Simulation summary

At the r²SCAN+rVV10 level, C₁₅H₁₆N₄O₄ in C222₁, #20 shows a number of 2p electrons per nitrogen atom in filled states of 3.3 and a barycentre of the filled part of the N 2p band referenced to the valence band edge Ev of -5.82 eV.

At the r²SCAN+rVV10 level, K₂NaHTe in P4/mmm, #123 shows a number of 5p electrons per tellurium atom in filled states of 5.3 and a barycentre of the filled part of the Te 5p band referenced to the valence band edge Ev of -0.70 eV.

At the r²SCAN+rVV10 level, NpSn₂S₄ in Cmmm, #65 shows a number of 3p electrons per sulfur atom in filled states of 4.5 and a band center ε_3p − EF of occupied S states of -3.30 eV.

At the r²SCAN+U level, neptunium(III) fluoride in P6₃/mmc, #194 shows a number of 6d electrons per neptunium atom in filled states of 0.9, a barycentre of the filled part of the Np 6d band referenced to the valence band edge Ev of -6.61 eV, a number of 5f electrons per neptunium atom in filled states of 4.2, a barycentre of the filled part of the Np 5f band referenced to the valence band edge Ev of -0.20 eV, a number of 2p electrons per fluorine atom in filled states of 5.5 and a barycentre of the filled part of the F 2p band referenced to the valence band edge Ev of -5.76 eV.

According to r²SCAN+rVV10, ordered Ga₀.₅Al₀.₅Sb in R3m, #160 has a number of 5p electrons per antimony atom in filled states of 3.5 and a barycentre of the filled part of the Sb 5p band referenced to the valence band edge Ev of -2.78 eV.